DFT results

crystal; space group; theory; result
CrGe₂; I4/mcm; r2SCAN meta-GGA; "cell volume V 187.2 Å³; number of formula units Z 4; volume per atom 15.60 Å³"
CdPbS₂; R3m; SevenNet-l3i5 (machine-learned potential); "cell volume V (hexagonal axes) 370.3 Å³; number of formula units Z 3"
Ga4NPSb2; R3m; r2SCAN meta-GGA; cell volume V (hexagonal axes, 24 atoms) 531.1 Å³
Ni₄Co₃Fe; P4/mmm; r2SCAN meta-GGA; "cell volume V 86.00 Å³; number of formula units Z 1"
NiSc2O5; P-1; HSE06 hybrid DFT; "cell volume V 361.3 Å³; number of atoms in the cell 32"
RhNi₂Co₃; P6̄2m; r²SCAN+rVV10; "cell volume V 66.90 Å³; number of formula units Z 1; volume per atom 11.15 Å³"
V2CuGa; P21/m; MACE-MPA-0 (machine-learned potential); "cell volume V (8 atoms) 106.8 Å³; volume per atom 13.35 Å³"
AuS; C2/m; rev-vdW-DF2; "cell volume V 174.6 Å³; number of atoms in the cell 8"
HfK₄CS₆; Imm2; r2SCAN meta-GGA; "cell volume V 693.4 Å³; number of formula units Z 2"
TiPtSi2; Pmn21; DFT (PBEsol); cell volume V (8 atoms) 113.3 Å³
FeK₂O₄; Fd3̄m; r²SCAN+U; "cell volume V 901.6 Å³; number of atoms in the cell 56"
Sr₂BaO₃; Cmcm; r²SCAN+D3(BJ); "cell volume V 429.0 Å³; number of atoms in the cell 24"
Na3Sm2Ru3O12; P-1; HSE06 hybrid DFT; "cell volume V 234.8 Å³; number of formula units Z 1"
Ca2Ga2O2Se3; P-3m1; r2SCAN meta-GGA; cell volume V (9 atoms) 192.2 Å³
Ir₄PdV; C2/m; r2SCAN meta-GGA; cell volume V (12 atoms) 168.7 Å³
ZnAg₂Pd₂; I4/mmm; r2SCAN meta-GGA; "cell volume V 154.4 Å³; number of atoms in the cell 10"